Computed values

Ru8Zn3Te19 (Pmn21, orthorhombic) was studied in r2SCAN meta-GGA, where its total spin moment per formula unit equals 0.00 μB. RuV20Si4C7 (Cmm2, orthorhombic) was studied in r2SCAN meta-GGA, where its magnetic moment per formula unit equals 0.00 μB. Fe2O3 (Pbca, orthorhombic) was studied in r2SCAN meta-GGA, where its total magnetic moment equals 0.00 μB per formula unit. Within r²SCAN+rVV10, V3KO8 (P21/m, monoclinic) is found to have a net magnetic moment of 0.00 μB/formula unit. AuFeF6 (I4/m, tetragonal) was studied in r²SCAN+U, where its net magnetic moment equals 3.00 μB per formula unit. Within HSE06 hybrid DFT, SnCaBa (Pnma, orthorhombic) is found to have a net moment per formula unit of 0.00 μB. Mg2BaLi2Te4 (P2/m, monoclinic) was studied in HSEsol, where its total moment μ_tot equals 0.00 μB per formula unit. TcSn2Zr12SiO32 (P1, triclinic) was studied in r2SCAN meta-GGA (remark: the magnetic order is undecided), where its total spin moment equals 3.00 μB/formula unit. Within DFT (PBEsol), CrZnO3 (R-3, rhombohedral) (remark: another spin order may be lower) is found to have a total magnetic moment of 2.0 μB per formula unit. AmMnLi3N3 (R-3, rhombohedral) was studied in r2SCAN meta-GGA, where its magnetic moment equals 0.00 μB per formula unit. AlCo (R-3m, rhombohedral) was studied in DFT (PBE) (remark: another spin order may be lower), where its magnetic moment equals 0.68 μB per formula unit. MoLa3As5 (P63/m, hexagonal) was studied in r2SCAN meta-GGA (remark: the magnetic order is undecided), where its total moment μ_tot equals 1.74 μB per formula unit. Within r2SCAN meta-GGA, GaTm2Si3 (Imm2, orthorhombic) (remark: 4f moments left out) is found to have a total spin moment of 0.00 μB/formula unit. ScLuSe2 (P4/mmm, tetragonal) was studied in DFT (PBEsol), where its total magnetic moment per formula unit equals 0.00 μB. GaCd3S4Cl (I-4, tetragonal) was studied in r²SCAN+rVV10, where its total moment μ_tot equals 0.00 μB per formula unit. Within r2SCAN meta-GGA, VCuNa2F6 (P21/c, monoclinic) (remark: another spin order may be lower) is found to have a total magnetic moment per formula unit of 2.0 μB. Within r²SCAN+rVV10, MnCoTe2 (P-4m2, tetragonal) is found to have a total magnetic moment of 0.00 μB/formula unit. Within r²SCAN+U, MnLi3Br5 (P1, triclinic) (remark: the magnetic order is undecided) is found to have a total magnetic moment per formula unit of 5.00 μB. wurtzite CdTe (P63mc, hexagonal) was studied in DFT (PBE), where its magnetic moment equals 0.00 μB per formula unit. CoRh2Te6 (C2/m) was studied in r²SCAN+rVV10, where its magnetic moment equals 0.00 μB per formula unit. Zr35Te (P-6m2, hexagonal) was studied in r2SCAN meta-GGA, where its total moment μ_tot equals 0.00 μB per formula unit. Ti3Cr2Ca3O12 (Ia-3d, cubic) was studied in r²SCAN+U, where its net magnetic moment equals 1.50 μB per formula unit. Within DFT-LDA, WReS2Se2 (P-6m2, hexagonal) is found to have a magnetic moment of 0.00 μB per formula unit. Within r²SCAN+rVV10, MnKHTe (P3m1, trigonal) is found to have a magnetic moment of 0.00 μB per formula unit. Within r²SCAN+rVV10, InHg2LiTe4 (I-42m, tetragonal) is found to have a total moment μ_tot of 0.00 μB per formula unit. IrTiSi (Pnma, orthorhombic) was studied in r2SCAN meta-GGA, where its total magnetic moment equals 0.00 μB/formula unit. RhKSb (P4/nmm, tetragonal) was studied in r2SCAN meta-GGA (remark: the magnetic order is undecided), where its magnetic moment per formula unit equals 0.17 μB. Within HSE06 hybrid DFT, Mg8Se2S13 (R3) is found to have a net magnetic moment of 0.00 μB/formula unit. LaZn3As3 (Pnma) was studied in r²SCAN+D4, where its magnetic moment equals 0.00 μB per formula unit. Within r²SCAN+SOC, TaTiO4 (P2/c, monoclinic) is found to have a total spin moment of 1.00 μB/formula unit. Within r2SCAN meta-GGA, Cu3WTi4 (P4/mmm, tetragonal) (remark: another spin order may be lower) is found to have a total spin moment of 2.38 μB/formula unit. Within r2SCAN meta-GGA, Ni3Cu (Pmmn) is found to have a net magnetic moment of 1.83 μB per formula unit.